{"formula": "AgTaO3", "sg": "Pm-3m", "xc": "PET-OMAD-S (machine-learned potential)", "cell volume (5 atoms) [Å³]": 61.72, "volume per atom [Å³]": 12.34}
{"formula": "skutterudite iridium triphosphide", "sg": "Im3̄", "xc": "PET-OMat-S (machine-learned potential)", "unit cell volume (Z = 8) [Å³]": 526.5}
{"formula": "RhNiCuGa", "sg": "F-43m", "xc": "r2SCAN", "volume of the unit cell [Å³]": 196.3, "number of atoms in the cell": 16}
{"formula": "tetragonal Fr₂Cu₂TiS₄", "sg": "P4₂/mcm", "xc": "r2SCAN+rVV10", "volume of the conventional unit cell [Å³]": 449.1, "number of atoms in the cell": 18}
{"formula": "rhombohedral Ba₂Pd₂Cu₁₅", "sg": "R3̄m", "xc": "r2SCAN", "cell volume V (hexagonal axes) [Å³]": 853.9, "number of atoms in the cell": 57, "volume per atom [Å³]": 14.98}
{"formula": "tetragonal Pb(CO₃)₂", "sg": "I4̄2d", "xc": "r2SCAN", "cell volume [Å³]": 564.8, "number of formula units Z": 4}
{"formula": "monoclinic PdPtS₂", "sg": "C2/m", "xc": "LDA", "volume of the conventional unit cell (16 atoms) [Å³]": 263.9, "volume per atom [Å³]": 16.50}
{"formula": "cubic CaTe (calcium telluride)", "sg": "F4̄3m", "xc": "r2SCAN", "unit cell volume [Å³]": 354.6, "number of formula units Z": 4}
{"formula": "cubic PtAsS", "sg": "P2₁3", "xc": "r2SCAN", "unit-cell volume [Å³]": 214.8, "number of atoms in the cell": 12}
{"formula": "tetragonal Sc₃ZrSn₂", "sg": "P4̄m2", "xc": "PBEsol", "cell volume V [Å³]": 137.5, "number of formula units Z": 1, "volume per atom [Å³]": 22.92}
{"formula": "tetragonal CdGa₂S₄ (cadmium thiogallate)", "sg": "P4̄2m", "xc": "PBEsol", "unit cell volume (Z = 1) [Å³]": 155.1}
{"formula": "fcc tin", "xc": "PET-MAD-S 1.6 (machine-learned potential)", "unit-cell volume (4 atoms) [Å³]": 108.7}